Computed values

| crystal | symmetry | system | functional | result |
|---|---|---|---|---|
| Ga8Ca | I4/mmm | - | r²SCAN | states at the Fermi level per eV per atom of its element (Ca 3d) 0.24; states at the Fermi level per eV per atom of its element (Ga 4s) 0.096; states at the Fermi level per eV per atom of its element (Ga 4p) 0.25 |
| MoLaRa2O6 | Fm-3m | -1.5% (001) biaxial strain | HSE | density of states within about 0.2 eV of the Fermi level 0.319 states/eV per atom; energy relative to the unstrained cell 6.822 meV/atom; mean in-plane stress, positive in tension -4.672 GPa |